{"formula": "SrPtAl3", "sg": "I4mm", "xc": "DFT (r2SCAN)", "unit cell volume (Z = 2) [Å³]": 207.7}
{"formula": "α-quartz-type BeF2", "xc": "DFT (r2SCAN)", "conventional cell volume (9 atoms) [Å³]": 97.47}
{"formula": "Cu2CoSnTe4", "sg": "C2", "xc": "DFT-PBE", "unit-cell volume (16 atoms) [Å³]": 453.9}
{"formula": "TaNbO5", "sg": "Cm", "xc": "DFT-PBE", "conventional cell volume [Å³]": 198.8, "number of formula units Z": 2}
{"formula": "InTeS", "sg": "Cmcm", "xc": "DFT-PBEsol", "volume of the unit cell (12 atoms) [Å³]": 308.7}
{"formula": "Ga3Al2As2Sb3", "sg": "R3m", "xc": "PBE+D3", "volume of the unit cell (hexagonal axes) [Å³]": 809.6, "number of atoms in the cell": 30}
{"formula": "PtCoCu2Al4", "sg": "Pmm2", "xc": "MACE-MPA-0 (machine-learned potential)", "remark": "doubtful: it relaxed to a cell whose proportions differ from the given one's by over 8%", "cell volume V (8 atoms) [Å³]": 104.9, "volume per atom [Å³]": 13.11}
{"formula": "LuAlO3", "sg": "Imma", "xc": "DFT-PBEsol", "volume of the unit cell [Å³]": 198.2, "number of formula units Z": 4}
{"formula": "YAu", "sg": "Cmcm", "xc": "DFT-PBEsol", "unit cell volume [Å³]": 184.5, "number of atoms in the cell": 8}
{"formula": "HfZr2N3", "sg": "I4/mmm", "xc": "DFT-PBE", "unit cell volume (Z = 2) [Å³]": 143.8}
{"formula": "Li4SnO4", "sg": "P-1", "xc": "DFT-PBEsol", "volume of the conventional unit cell [Å³]": 186.8, "number of formula units Z": 2, "volume per atom [Å³]": 10.38}
{"formula": "LiSbO3", "sg": "C2/m", "xc": "DFT-PBE", "unit cell volume [Å³]": 242.8, "number of atoms in the cell": 20, "volume per atom [Å³]": 12.14}
{"formula": "Ga3Al3Sb5P", "sg": "P3m1", "xc": "PET-OMat-S (machine-learned potential)", "cell volume V [Å³]": 343.3, "number of atoms in the cell": 12, "volume per atom [Å³]": 28.61}
{"formula": "Mg2Sc3Ag", "sg": "P4/mmm", "xc": "hybrid DFT (HSE06)", "cell volume V (Z = 1) [Å³]": 133.1, "volume per atom [Å³]": 22.18}
{"formula": "Ti2InGa", "sg": "P4/mmm", "xc": "DFT (r2SCAN)", "unit cell volume (4 atoms) [Å³]": 68.98, "volume per atom [Å³]": 17.24}
{"formula": "full-Heusler Co2FeSi", "xc": "AM05", "unit cell volume (16 atoms) [Å³]": 169.6, "volume per atom [Å³]": 10.60}
{"formula": "Ti2TaMoCu2", "sg": "P4mm", "xc": "DFT (r2SCAN)", "unit-cell volume [Å³]": 89.70, "number of formula units Z": 1}
{"formula": "Mn2PdGe", "sg": "P4/mmm", "xc": "DFT (r2SCAN)", "volume of the conventional unit cell (Z = 1) [Å³]": 59.24}
{"formula": "Y6S3Te5Se", "sg": "Cm", "xc": "MACE-MPA-0+D3(BJ) (machine-learned potential)", "unit cell volume (Z = 2) [Å³]": 882.7, "volume per atom [Å³]": 29.42}
{"formula": "KNaBi2O6", "sg": "R3", "xc": "DFT-PBE", "cell volume V (hexagonal axes, 30 atoms) [Å³]": 498.7, "volume per atom [Å³]": 16.62}
{"formula": "ZrPtS2Se2", "sg": "C2/m", "xc": "DFT (LDA)", "volume of the conventional unit cell (Z = 2) [Å³]": 240.9}
{"formula": "GeTaSe4", "sg": "P-6m2", "xc": "r2SCAN+rVV10", "unit-cell volume (6 atoms) [Å³]": 135.7}
{"formula": "BaSrCu3O5", "sg": "Amm2", "xc": "SevenNet-0 (machine-learned potential)", "conventional cell volume (20 atoms) [Å³]": 291.0}
{"formula": "RhNiCu2Al4", "sg": "Imma", "xc": "DFT-PBEsol", "volume of the conventional unit cell [Å³]": 405.3, "number of formula units Z": 4}
{"formula": "TaTiSi3C5", "sg": "Cm", "xc": "DFT-PBEsol", "unit cell volume (20 atoms) [Å³]": 231.0}
{"formula": "Sc8Sn2SeS5", "sg": "Immm", "xc": "DFT-PBEsol", "cell volume (32 atoms) [Å³]": 615.8}
{"formula": "antiperovskite Ca3SnO", "sg": "Pm-3m", "xc": "CHGNet 0.3.0 (machine-learned potential)", "unit cell volume (5 atoms) [Å³]": 115.0, "volume per atom [Å³]": 23.00}
{"formula": "Mg6Se5S", "sg": "P31m", "xc": "DFT (r2SCAN)", "unit cell volume (12 atoms) [Å³]": 307.9}
{"formula": "Y6C3Se2S", "sg": "C2/m", "xc": "r2SCAN+D3(BJ)-ATM", "unit cell volume (24 atoms) [Å³]": 471.2}
{"formula": "Sn2STe", "sg": "Amm2", "xc": "r2SCAN+rVV10", "conventional cell volume [Å³]": 224.0, "number of atoms in the cell": 8, "volume per atom [Å³]": 28.00}
{"formula": "spinel CoNi2O4", "sg": "Fd-3m", "xc": "DFT-PBEsol", "remark": "doubtful", "cell volume [Å³]": 520.8, "number of formula units Z": 8}
{"formula": "SeCl4", "sg": "C2/c", "xc": "DFT-PBE", "remark": "it relaxed far from the starting structure", "unit cell volume [Å³]": 2886, "number of atoms in the cell": 80}